First-principles data

Within r2SCAN+rVV10, CaGa2P2 in P63/mmc is found to have a mean electron effective mass of 0.35 electron masses.